With r2SCAN meta-GGA, we obtain for CaNi2AsN [Cmcm] an E above hull of 30 meV/atom, a cohesive energy Ec of 4.40 eV atom⁻¹, a density of states at the Fermi level of 0.52 per eV per atom, a γ_band of 6.15 mJ/(mol K²) and a mass density of 5.97 g/cc.
With r2SCAN meta-GGA, we obtain for LaScPt2Ga2 [P-3m1] an E above hull of 0.0 meV/atom, a cohesive energy Ec of 5.32 eV atom⁻¹, a density of states at the Fermi level of 0.56 per eV per atom, a γ_band of 7.98 mJ/(mol K²), a mass density of 9.90 g/cc and a formation energy E_f calculated with spin–orbit coupling (SOC) of -1.146 eV atom⁻¹.
With r2SCAN+rVV10, we obtain for Ca2YHfBi4 [P2/m] an E above hull of 26 meV/atom, a cohesive energy Ec of 4.02 eV atom⁻¹, a density of states at the Fermi level of 0.28 per eV per atom, a γ_band of 5.20 mJ/(mol K²), a mass density of 7.97 g/cc and a formation energy E_f calculated with spin–orbit coupling (SOC) of -0.819 eV atom⁻¹.
Calculations on MnGa2 [P4/mmm] with r2SCAN, harmonic yield a harmonic vibrational entropy at 298 K from r2SCAN of 97.5 J/(mol K), a highest q = 0 phonon frequency from the analytic part of the r2SCAN dynamical matrix of 296 cm^-1, a largest-magnitude imaginary frequency in the r2SCAN phonon spectrum (shown as negative, 0 if none) of 0 cm^-1, a lowest zone-centre optical mode frequency calculated with r2SCAN (negative if imaginary) of 122 cm^-1, a mean phonon wavenumber at the r²SCAN level of 176 cm^-1 and a zero-point energy (r2SCAN) of 32.8 meV/atom.
Calculations on Ti4InC2S [P-6m2] with PBEsol+DMFT yield a coefficient of the T-linear term in the electronic heat capacity of 5.576 mJ/(mol K²).
Calculations on HfTaMn2Ir2Al2 [P-4m2] with r2SCAN meta-GGA yield an E above hull of 64 meV/atom, a cohesive energy Ec of 5.90 eV atom⁻¹, a density of states at the Fermi level of 0.51 per eV per atom, a γ_band of 9.68 mJ/(mol K²), a mass density of 12.32 g/cc and a formation energy E_f calculated with spin–orbit coupling (SOC) of -0.630 eV atom⁻¹.
Calculations on a (11-20) slab of CoPdNi2 [R3m] (slab thickness = 3.8 Å) with PBEsol+DMFT yield a coefficient of the T-linear term in the electronic heat capacity of 135.00 mJ/(mol K²).
Calculations on RhAg2F8 [C2/m] with PBEsol+DMFT yield a coefficient of the T-linear term in the electronic heat capacity of 48.02 mJ/(mol K²).
With r2SCAN meta-GGA, we obtain for Bi2Mg4O9 [P-3c1] a heat capacity at 50 K and constant volume of 28 J/(mol K), a heat capacity at 100 K and constant volume of 94 J/(mol K), a heat capacity at 200 K and constant volume of 219 J/(mol K), a heat capacity at 298 K and constant volume of 285 J/(mol K), a heat capacity at 600 K and constant volume of 348 J/(mol K) and a heat capacity at 1000 K and constant volume of 364 J/(mol K).
Calculations on Zn2Ga2Bi [I4/mmm] with r2SCAN meta-GGA yield an E above hull of 137 meV/atom, a cohesive energy Ec of 2.05 eV atom⁻¹, a density of states at the Fermi level of 0.33 per eV per atom, a γ_band of 3.85 mJ/(mol K²), a mass density of 8.15 g/cc and a formation energy E_f calculated with spin–orbit coupling (SOC) of 0.127 eV atom⁻¹.
With r2SCAN meta-GGA, we obtain for RhPtSn2 [Pmc21] an E above hull of 19 meV/atom, a cohesive energy Ec of 4.96 eV atom⁻¹, a density of states at the Fermi level of 0.23 per eV per atom, a γ_band of 2.20 mJ/(mol K²), a mass density of 11.58 g/cc and a formation energy E_f calculated with spin–orbit coupling (SOC) of -0.523 eV atom⁻¹.
With r2SCAN meta-GGA, we obtain for LaRh5Si2 [Immm] an E above hull of 17 meV/atom, a cohesive energy Ec of 5.90 eV atom⁻¹, a density of states at the Fermi level of 0.49 per eV per atom, a γ_band of 9.20 mJ/(mol K²) and a mass density of 9.17 g/cc.
With r2SCAN+rVV10, we obtain for Sr2CaIn2Bi4 [C2/m] an E above hull of 31 meV/atom, a cohesive energy Ec of 3.10 eV atom⁻¹, a density of states at the Fermi level of 0.25 per eV per atom, a γ_band of 5.40 mJ/(mol K²), a mass density of 7.19 g/cc and a formation energy E_f calculated with spin–orbit coupling (SOC) of -0.685 eV atom⁻¹.
With r2SCAN+U, we obtain for CoZrSbO6 [P42nm] a vibrational entropy at 50 K of 7.2 J/(mol K), a vibrational entropy at 100 K of 34.2 J/(mol K), a vibrational entropy at 200 K of 100.8 J/(mol K), a vibrational entropy at 298 K of 161.1 J/(mol K), a vibrational entropy at 600 K of 294.3 J/(mol K) and a vibrational entropy at 1000 K of 403.2 J/(mol K).
Calculations on titanium nitride (TiN) [P63/mmc] with PBEsol+DMFT yield a coefficient of the T-linear term in the electronic heat capacity of 2.880 mJ/(mol K²). Measurements on TiN (Fm-3m) find a Sommerfeld coefficient of 2.5 mJ/(mol K²) (low-temperature specific heat).
Calculations on InTa2S4 [Imm2] with r2SCAN meta-GGA yield an E above hull of 1 meV/atom, a cohesive energy Ec of 5.41 eV atom⁻¹, a density of states at the Fermi level of 0.32 per eV per atom, a γ_band of 5.18 mJ/(mol K²), a mass density of 6.48 g/cc and a formation energy E_f calculated with spin–orbit coupling (SOC) of -1.101 eV atom⁻¹.
With r2SCAN meta-GGA, we obtain for SrCa2Zn2 [P4/mbm] an E above hull of 37 meV/atom, a cohesive energy Ec of 1.95 eV atom⁻¹, a density of states at the Fermi level of 0.66 per eV per atom, a γ_band of 7.75 mJ/(mol K²) and a mass density of 3.25 g/cc.
Calculations on a (110) slab of Co3Al [Fm-3m] (slab thickness = 5.9 Å) with PBEsol+DMFT yield a coefficient of the T-linear term in the electronic heat capacity of 151.12 mJ/(mol K²).
With r2SCAN meta-GGA, we obtain for Zr4Ni7Ge6 [Im-3m] an E above hull of 60 meV/atom, a cohesive energy Ec of 5.25 eV atom⁻¹, a density of states at the Fermi level of 0.72 per eV per atom, a γ_band of 29.1 mJ/(mol K²) and a mass density of 8.16 g/cc.
With r2SCAN meta-GGA, we obtain for La2NiIr3Sb4 [P-4m2] an E above hull of 26 meV/atom, a cohesive energy Ec of 5.15 eV atom⁻¹, a density of states at the Fermi level of 0.64 per eV per atom, a γ_band of 15.2 mJ/(mol K²), a mass density of 10.71 g/cc and a formation energy E_f calculated with spin–orbit coupling (SOC) of -0.734 eV atom⁻¹.
Calculations on Zr3Fe8Ir [R3m] with r2SCAN meta-GGA yield an E above hull of 57 meV/atom, a cohesive energy Ec of 5.34 eV atom⁻¹, a density of states at the Fermi level of 0.72 per eV per atom, a γ_band of 20.5 mJ/(mol K²), a mass density of 8.84 g/cc and a formation energy E_f calculated with spin–orbit coupling (SOC) of -0.217 eV atom⁻¹.
Calculations on Mg2SrS3 [P-3m1] with PET-OMAD-S (machine-learned potential) yield a S(298.15 K) of 172.20 J/(mol K).
With r2SCAN meta-GGA, we obtain for Ca2Nb3Ge4 [P21/c] an E above hull of 65 meV/atom, a cohesive energy Ec of 4.90 eV atom⁻¹, a density of states at the Fermi level of 0.56 per eV per atom, a γ_band of 11.79 mJ/(mol K²) and a mass density of 6.25 g/cc.
With PET-OMAD-S (machine-learned potential), we obtain for NbW3 [P4/mmm] a S(298.15 K) of 130.92 J/(mol K).
Calculations on amorphous Ta24.6Si4.7O70.8 with r2SCAN+rVV10 (remark: a learned potential made the glass) yield a phonon entropy at 300 K of 2.38 k_B per atom and a zero-point energy of 76.1 meV/atom.
Calculations on Ca6PtTe2 [P-62m] with r2SCAN+rVV10 yield an E above hull of 104 meV/atom, a cohesive energy Ec of 3.74 eV atom⁻¹, a density of states at the Fermi level of 0.41 per eV per atom, a γ_band of 8.64 mJ/(mol K²), a mass density of 4.30 g/cc and a formation energy E_f calculated with spin–orbit coupling (SOC) of -1.013 eV atom⁻¹.
With PBEsol+DMFT, we obtain for VRuPt2 [P4/mmm] a coefficient of the T-linear term in the electronic heat capacity of 14.608 mJ/(mol K²).
With DFT (PBEsol), we obtain for MgCd2STe2 [I-4m2] a lowest zone-centre optic mode frequency (negative when imaginary) of 37.83 cm^-1, a mean linear thermal expansivity at 300 K of 4.305 ×10⁻⁶ K⁻¹, a Gruneisen gamma at 300 K of 0.449, a constant-pressure heat capacity (Cp) at 300 K of 142.50 J/(mol K) and a S(298.15 K) of 247.44 J/(mol K).
With r2SCAN meta-GGA, we obtain for Pd11In5 [P2/m] an E above hull of 7 meV/atom, a cohesive energy Ec of 4.11 eV atom⁻¹, a density of states at the Fermi level of 0.23 per eV per atom, a γ_band of 8.8 mJ/(mol K²) and a mass density of 11.07 g/cc.
Calculations on BaNd2MnS5 [I4/mcm] with r2SCAN meta-GGA yield a vibrational entropy at 50 K of 38.7 J/(mol K), a vibrational entropy at 100 K of 115.2 J/(mol K), a vibrational entropy at 200 K of 234.9 J/(mol K), a vibrational entropy at 298 K of 315.9 J/(mol K), a vibrational entropy at 600 K of 467.1 J/(mol K) and a vibrational entropy at 1000 K of 580.5 J/(mol K).
With PBEsol+DMFT, we obtain for MoZn6 [Fm-3m] a coefficient of the T-linear term in the electronic heat capacity of 14.791 mJ/(mol K²).
Calculations on ZnRhB4C16N16 [C2/m] with a learned potential, harmonic, at constant volume, without any electrons' part, on a structure that the potential relaxed and DFT didn't yield a harmonic phonon heat capacity at 298 K calculated with a machine-learned potential of 608 J/(mol K).